DFT results

1. Cs2MoOBr5 (I4mm, no. 107), +3% biaxial strain in the (001) plane, other dimensions held: DFT-r2SCAN maximum site-projected spin moment 0.477 Bohr magnetons, E_strained − E_unstrained 3.960 meV per atom, mean biaxial stress (tension positive) 0.554 GPa
2. ZnCrPO5 (P-1, no. 2): DFT-r2SCAN maximum site-projected spin moment 2.472 Bohr magnetons
3. MoVTe4 (P-6m2, no. 187), -4.5% uniaxial strain along [1-100]: DFT-r2SCAN maximum site-projected spin moment 1.193 Bohr magnetons
4. Ca4FeO5 (I4/m, no. 87): DFT-r2SCAN maximum site-projected spin moment 3.617 Bohr magnetons